Computed values

[TM] ScInZnSe3 (Cmcm): unit cell volume = 564.6 Å³, number of formula units Z = 4
[r²SCAN+rVV10] rhombohedral Bi2Cu2O5 (bismuth copper oxide) (R-3m): unit cell volume (hexagonal axes, Z = 3) = 365.3 Å³
[r²SCAN+U] PrGaO3 (R-3c): unit cell volume (hexagonal axes, Z = 6) = 348.3 Å³
[PET-MAD-S 1.6+D3(BJ) (machine-learned potential)] monoclinic F4 Si1 (C2/c): unit cell volume = 283.0 Å³, number of atoms in the cell = 20
[GGA-PBEsol] rhombohedral As3 Mg1 O6 Rb1 (R3): unit cell volume (hexagonal axes, 33 atoms) = 611.2 Å³, volume per atom = 18.52 Å³
[PET-OMat-S (machine-learned potential)] tetragonal Hf3TiPd2 intermetallic (P4mm): unit cell volume (6 atoms) = 112.2 Å³, volume per atom = 18.71 Å³
[GGA-PBEsol] monoclinic Cs2 La2 S1 Se1 Te2 (Pm): unit cell volume (8 atoms) = 297.3 Å³
[rev-vdW-DF2] Ce2O3 (P-3m1): unit cell volume (Z = 1) = 75.95 Å³, volume per atom = 15.19 Å³